Calculations on monogermane (GeH₄) (I4̄3m, cubic) with HSE06+BSE yield an exciton binding energy (lowest direct state) of 1.576 eV, an E_opt (first bright exciton) of 6.022 eV, a photon energy at which the absorption coefficient reaches 10 μm⁻¹ of 5.771 eV, a R(589 nm) of 7.069 % and a refractive index at 589 nm of 1.724.